Calculated properties

ordered Cs1.5Na0.5Sb (C2/c); r²SCAN+rVV10; E_f -0.6 eV/atom
LaAg10Al2 (Fmmm); r2SCAN; lanthanum 5d density of states at the Fermi energy per eV per lanthanum atom 1.34; lanthanum 4f density of states at the Fermi energy per eV per lanthanum atom 0.098; silver 4d density of states at the Fermi energy per eV per silver atom 0.057; aluminum 3p density of states at the Fermi energy per eV per aluminum atom 0.47
CaBr4 (P-1); r²SCAN+rVV10 shifted to the HSE06 gap; optical absorption edge at 10 μm⁻¹ (direct transitions only) 3.24 eV; α_dir(589 nm) 0.00 per μm; limiting efficiency of a 0.5-micrometre-thick solar cell based on the direct absorption spectrum 3.6 %
NiRhPd (Cm); r²SCAN+SOC; magnetocrystalline anisotropy constant 1.92 MJ/m³; MAE 0.24 meV per magnetic atom; anisotropy field 7.7 T; magnetic hardness parameter 2.49; upper bound on (BH)_max 77 kJ/m³; spin part of the magnetisation 0.62 T
Y2Zn2Te (P-6m2); r2SCAN; perceptual lightness L* 59; CIELAB a* (+ red, − green) 8; CIELAB yellow-blue coordinate b* -7; CIELAB chroma C* 10
In2Al5P3As4 (P1), neutral P monovacancy (next to 1 Al and 3 In), 42 atoms/cell; PBEsol; average outward breathing displacement of the defect's nearest neighbours -0.328 Å; largest host-atom relaxation distance 0.432 Å
CaRh6Ge4 (P-6m2); r2SCAN; imaginary part of the dielectric constant due to interband transitions at 3 eV 14; imaginary part of the dielectric constant due to interband transitions at 5 eV 8.2
Rb2Li2ZnCdSe4 (C222); r²SCAN+D3(BJ)-ATM; direction-averaged hole mass mh (harmonic mean) 0.731 m₀
InSbTe3 (Pnma); r²SCAN+rVV10; Pugh's ratio B/G 1.90; longitudinal sound velocity vL 2.28 km/s; transverse sound velocity 1.27 km/s; vm 1.41 km/s; Debye temperature θD 129 K; minimum lattice thermal conductivity 0.25 W/m-K
ordered Mg0.5Zn0.5S (P-4m2); r2SCAN; theoretical Kane parameter Ep for the transition across the lowest direct bandgap 10.21 eV
CaCu4Al8 (I4/mmm); r2SCAN; Drude plasma energy 4.6 eV; ⟨v_F²⟩^(1/2) 0.77 ×10⁶ m/s; logarithmic average phonon frequency ω_log 24 meV; α²F(ω)/ω-weighted RMS phonon energy 28 meV; λ⟨ω²⟩ 160 meV²; energy below which phonons contribute 50% of the EPC constant λ 24 meV
Zn2BeSe3 (I-4m2); HSE06; theoretical smallest direct band-gap energy Eg,dir 3.13 eV; theoretical band gap in the presence of spin-orbit coupling 2.99 eV
PbSn3Se4 (Cmmm); vdW-DF3-opt2; cell volume per atom 28 Å^3/atom
V5O12 (I-4); r2SCAN; E_f -2.5 eV/atom
FeIr (I4_1/amd); r2SCAN; density ρ 15.57 g/cm3; energy relative to the most stable decomposition products 104 meV/atom; cohesive energy Ec 5.99 eV/atom; density of states at the Fermi level 0.69 per eV per atom
BeCd4Se2S3 (C2); PBEsol; conduction-band effective mass 0.13 m₀
CsOsIrP2 (I-4m2); HSE06; theoretical E_gap 0.0 eV
AgNi(SO4)2 (P-1); r²SCAN+U; E(VB) − E(VB−1) in the spin channel of the valence-band maximum 0.00 eV
Pb4CdTe2S3 (Immm); MACE-MPA-0 (machine-learned potential); highest Gamma-point phonon wavenumber of the calculated cell 251.0 cm-1
MgRu5Al6 (Immm); r2SCAN; ⟨q_Bader⟩(Mg) 1.57 e; ⟨q_Bader⟩(Ru) -2.53 e; ⟨q_Bader⟩(Al) 1.84 e
Ca3MgO (Pm-3m); LDA; electronic density of states near the Fermi level (within about 0.2 eV) 0.630 states/eV per atom
nickel tungsten oxide (P2/c); r²SCAN+U; F_vib(50 K) 73 meV/atom; F_vib(100 K) 72 meV/atom; F_vib(200 K) 64 meV/atom; F_vib(298 K) 49 meV/atom; F_vib(600 K) -31 meV/atom; F_vib(1000 K) -191 meV/atom
double perovskite Ba2MgMoO6, 600 K; r2SCAN; median mean free path of heat-carrying phonons 20 nm; median vg (heat carriers) 3.1 km/s; median phonon scattering time for heat-carrying modes 4.9 ps
VFeRu (P-3m1); r2SCAN; unscreened free-electron (Drude) plasma energy 4.11 eV; smallest principal Drude plasma energy ħω_p 3.99 eV; energy of the lowest-lying plasmon 10.23 eV; solar absorptance αs (opaque) 38 %; daylight transmittance of a 10 nm film 12 %; width of the energy range where the principal components of Re ε differ in sign 0.00 eV